Simulation summary

Compound  Space group  Case  Method  Result
BaAg2Se2  P-3m1, #164  -  DFT-HSE06  lowest optical phonon at the zone centre (negative if imaginary) 44.00 cm⁻¹
C30H20Co2N6O8  P-1, #2  -  DFT-HSE06  theoretical band gap 3.24 eV
Ta2Nb3Fe  Cmmm, #65  -  DFT-r2SCAN  states at the Fermi level per eV per atom of its element (Ta 5d) 0.68; states at the Fermi level per eV per atom of its element (Nb 4d) 0.78; states at the Fermi level per eV per atom of its element (Fe 3d) 0.67
Zr2Ru3Sb2  R3m  -  DFT-r2SCAN  electron mass (in the ab plane) 3.4 m_e; electron mass (along c) 2.2 m_e
Ti3Pt3Ge2Si  Imm2, #44  under biaxial strain of -0.8% in the (001) plane  DFT-HSE06  theoretical band gap 1.64 eV
CaIrGaZn  R3m, #160  -  PET-OMAD-S (machine-learned potential)  lowest optical phonon at the zone centre (negative if imaginary) 90.92 cm⁻¹
C16H16  P-4n2, #118  -  r²SCAN + SOC  valence spin splitting 0.00 meV; conduction spin splitting 0.00 meV
BaCa4Te5  C2/m  holes  r²SCAN + SOC  Seebeck coefficient at 600 K (doping 1e+18 per cm³) 549 μV/K; Seebeck coefficient at 600 K (doping 1e+19 per cm³) 352 μV/K; Seebeck coefficient at 600 K (doping 1e+20 per cm³) 169 μV/K; Seebeck coefficient at 600 K (doping 1e+21 per cm³) 46 μV/K